{"compound": "Sm4GaSbS9", "space_group": "Aea2, #41", "method": "vdW-DF2", "cell volume V [Å³]": 3010, "number of formula units Z": 8}
{"compound": "VNbSe4", "space_group": "Cmmm, #65", "method": "PBEsol", "cell volume V [Å³]": 253.9, "number of atoms in the cell": 12, "volume per atom [Å³]": 21.16}